Calculated properties

Formula, Symmetry, Theory, Result
Co₅Pd₃Si₂Ge₂, "Pmm2, no. 25", PBE, cell volume V 151.6 Å³; number of atoms in the cell 12; volume per atom 12.63 Å³
Zn3CdS2Se2, Cm, r2SCAN, cell volume V (16 atoms) 360.9 Å³; volume per atom 22.56 Å³
Pb₂MnTcO₆, "Fm-3m, no. 225", r2SCAN+rVV10, cell volume V (40 atoms) 472.0 Å³
ZnTiO₃, "P-1, no. 2", BEEF-vdW, cell volume V (Z = 2) 147.8 Å³
Zn16Sn15TeO48, R3, r2SCANh, cell volume V (hexagonal axes) 2700 Å³; number of formula units Z 3
Sc₂Rh₄TlAl, "P4/mmm, no. 123", BEEF-vdW, cell volume V (Z = 1) 130.8 Å³
corundum-type In₂S₃, -, r2SCAN, cell volume V (hexagonal axes) 668.7 Å³; number of formula units Z 6; volume per atom 22.29 Å³
Zn4SiGe3O12, R3, MACE-MPA-0 (machine-learned potential), "cell volume V (hexagonal axes, 60 atoms) 578.7 Å³"
Mg4Rh2Pt, I4/mmm, r2SCAN, cell volume V 220.6 Å³; number of atoms in the cell 14
BaAg₂HfSe₄, "I222, no. 23", PBEsol, cell volume V (Z = 2) 430.4 Å³
Ni2Pd4As3, Amm2, r2SCAN, cell volume V (Z = 2) 259.6 Å³
BeCd₂Se₃, "P3m1, no. 156", r2SCAN, cell volume V 297.7 Å³; number of atoms in the cell 12
AgCdUCl₆, "P-1, no. 2", r2SCAN+rVV10, cell volume V (18 atoms) 409.0 Å³
TiGa, "P4/nmm, no. 129", r2SCAN, cell volume V (4 atoms) 65.15 Å³
La₂NiSnS₆, "P2₁/c, no. 14", r2SCAN+rVV10, cell volume V 822.8 Å³; number of atoms in the cell 40
LiCaLaH₆, "P3, no. 143", r2SCAN, cell volume V (Z = 1) 101.1 Å³
ZrTaMo₃, "Fmm2, no. 42", PBEsol, cell volume V (Z = 4) 334.2 Å³
fcc Ti, -, PBE, cell volume V (4 atoms) 69.79 Å³; volume per atom 17.45 Å³
VIr₇, "Fm-3m, no. 225", r2SCAN, cell volume V (Z = 4) 448.5 Å³
MgBe₃S₃Se, "Pmm2, no. 25", PET-OMat-S (machine-learned potential), cell volume V 137.1 Å³; number of atoms in the cell 8; volume per atom 17.14 Å³
SiO₂, "P2₁/c, no. 14", PBEsol, cell volume V 1181 Å³; number of atoms in the cell 72
Bi2STeCl2, P3m1, PET-MAD-S 1.6+D3(BJ) (machine-learned potential), cell volume V 181.7 Å³; number of atoms in the cell 6
LaTiPt₂Zn, "I-4m2, no. 119", r2SCAN+rVV10, cell volume V (10 atoms) 195.9 Å³
CoMnSeO₆, "C2/c, no. 15", r2SCAN+U, cell volume V 343.4 Å³; number of atoms in the cell 36